Ni₄Co₂Fe (Cm)
functional: PET-OMat-S (machine-learned potential)
unit cell volume: 152.6 Å³
number of formula units Z: 2
volume per atom: 10.90 Å³

PuPbCsCl₆ (C2)
functional: r2SCAN+U
unit cell volume (Z = 2): 712.1 Å³

Nb₂LiKO₄ (R-3m)
functional: DFT-r2SCAN
unit cell volume (hexagonal axes): 266.4 Å³
number of formula units Z: 3

Pt₂La₆Se₃S (C2/m)
functional: r2SCAN+rVV10
conventional cell volume (24 atoms): 667.9 Å³

NiRu₅ (P-3m1)
functional: DFT-PBE
unit-cell volume (Z = 2): 160.9 Å³

PbVO2(SeO3)F (Pbca)
functional: BLYP
unit cell volume: 1159 Å³
number of atoms in the cell: 72

Cd₂Pt₃ (C2/m)
functional: PET-MAD-S 1.6 (machine-learned potential)
cell volume V: 167.9 Å³
number of formula units Z: 2
volume per atom: 16.79 Å³

Ru₂NaAs₂ (I4/mmm)
functional: r2SCAN+rVV10
conventional cell volume (10 atoms): 176.3 Å³
volume per atom: 17.63 Å³

La2CuAu3Sn4 (P-4m2)
functional: DFT-r2SCAN
unit cell volume (10 atoms): 238.5 Å³
volume per atom: 23.85 Å³

Hg₂Na (P6/mmm)
functional: DFT-r2SCAN
volume of the conventional unit cell: 72.87 Å³
number of formula units Z: 1

antiperovskite SnCa₃O
functional: DFT-HSE06
volume of the unit cell (Z = 1): 112.8 Å³

Au₆Y₄SiGe (Fmm2)
functional: DFT-PBEsol
cell volume V: 980.9 Å³
number of atoms in the cell: 48

ZnHg₃BaTe₅ (P2₁2₁2₁)
functional: r2SCAN+rVV10
cell volume V (40 atoms): 1339 Å³

Al₃HgZn₂Sc₆ (Cmmm)
functional: SOGGA
cell volume: 453.0 Å³
number of atoms in the cell: 24

AgSrGe (P6₃/mmc)
functional: DFT-PBE
unit cell volume (Z = 2): 158.5 Å³

HgCdSeTe (R3m)
functional: DFT-PBEsol
conventional cell volume (hexagonal axes): 378.3 Å³
number of formula units Z: 3

Al₃Ru₄W (Im-3m)
functional: DFT-r2SCAN
volume of the unit cell: 218.9 Å³
number of atoms in the cell: 16
volume per atom: 13.68 Å³

C10H9CuN3O6PV (P-1)
functional: r2SCAN+rVV10
unit-cell volume (Z = 2): 617.5 Å³
volume per atom: 9.960 Å³

PdFeF₄ (Cmmm)
functional: r2SCAN+U
unit cell volume: 157.4 Å³
number of formula units Z: 2
volume per atom: 13.12 Å³

Mg2Ru7O18 (P-1)
functional: DFT-r2SCAN
unit cell volume (Z = 1): 309.7 Å³

In₂AsSb (Pmn2₁)
functional: DFT-PBEsol
volume of the unit cell (8 atoms): 256.9 Å³

Hf5Ni3 (P4/mmm)
functional: SevenNet-0 (machine-learned potential)
volume of the conventional unit cell: 140.6 Å³
number of atoms in the cell: 8

Co₂VGe (Fm-3m)
functional: PET-OMat-S (machine-learned potential)
cell volume (16 atoms): 192.2 Å³

ZnTe (F-43m)
functional: DFT-PBE
unit cell volume: 236.0 Å³
number of atoms in the cell: 8
volume per atom: 29.50 Å³

Hg₄CdSe₂Te₃ (I-4m2)
functional: N12
unit cell volume: 658.1 Å³
number of formula units Z: 2
volume per atom: 32.91 Å³

In₇Ge₃ (P2₁/m)
functional: DFT-r2SCAN
cell volume V: 2046 Å³
number of atoms in the cell: 80

Al6AsP2Sb3 (C2/m)
functional: PET-OMAD-S (machine-learned potential)
volume of the conventional unit cell: 469.4 Å³
number of atoms in the cell: 24
volume per atom: 19.56 Å³

w-BN
functional: GFN1-xTB (tight binding)
cell volume: 23.63 Å³
number of atoms in the cell: 4
volume per atom: 5.907 Å³

NiSr₂SbO₆ (I4/m)
functional: DFT-r2SCAN
volume of the conventional unit cell (20 atoms): 241.6 Å³

ZnNa₂O₂ (I4/mmm)
functional: OFR2
volume of the conventional unit cell (10 atoms): 140.2 Å³
volume per atom: 14.02 Å³

CaCu5-type Cu₅Sr
functional: DFT-r2SCAN
unit cell volume (Z = 1): 94.47 Å³

Na₄SiGeS₆ (Cm)
functional: DFT-PBE
conventional cell volume: 604.4 Å³
number of formula units Z: 2
volume per atom: 25.18 Å³